* Ti4Cu3 (I4/mmm): GAM volume of the unit cell (Z = 2) 213.3 Å³, volume per atom 15.24 Å³
* SnCdS2 (R-3m): DFT (PBEsol) volume of the unit cell (hexagonal axes) 261.7 Å³, number of atoms in the cell 12
* monoclinic K3AlO3 (C2/m): r2SCAN meta-GGA volume of the unit cell 480.5 Å³, number of atoms in the cell 28, volume per atom 17.16 Å³
* FrK2As (Fm-3m): r2SCAN meta-GGA volume of the unit cell 587.8 Å³, number of atoms in the cell 16
* trigonal HfPtSSe3 (P3m1): PBE+D3(BJ) volume of the unit cell 131.8 Å³, number of atoms in the cell 6
* MnSb10Te7 (P-3m1): r2SCAN+rVV10 volume of the unit cell (36 atoms) 1116 Å³
* cubic MgYFe4 (F-43m): rVV10 volume of the unit cell (24 atoms) 362.4 Å³, volume per atom 15.10 Å³
* monoclinic Pt4Al5In (Cm): r2SCAN meta-GGA volume of the unit cell 332.6 Å³, number of formula units Z 2